{"compound": "CdIn2SnAs3P", "space_group": "P1", "method": "DFT-PBEsol", "energy measured from that of the Cm ordering with an unlike-pair fraction of 67% [meV per atom]": 7.768}